Simulation summary

Formula  Symmetry  System  Method  Result
YNiAl2  Cmcm  -  rVV10  volume per atom 18.0 Å3/atom
P63/mmc MoS2(0001) on P63/mmc WS2(0001)  -  -  r²SCAN+rVV10  work of separation per unit area 0.352 J/m^2; d_min (film–substrate) 3.54 Å; interface dipole potential step ΔV 0.0375 eV
Co6PtNi  C2/m  +2.4% axial strain along [100] at fixed cross-section  DFT (r2SCAN)  near-Fermi-level density of states (DOS, window half-width ≈ 0.2 eV) 0.797 states/eV per atom; spin polarisation of the electronic states near the Fermi level -67.00 %; largest on-site spin moment 2.034 μB
Ag2GaAlSe4  I-4  n-type conduction  r²SCAN+SOC  S at carrier concentration 1e+18 cm⁻³ and T = 600 K -335 μV/K; S at carrier concentration 1e+19 cm⁻³ and T = 600 K -156 μV/K; S at carrier concentration 1e+20 cm⁻³ and T = 600 K -49 μV/K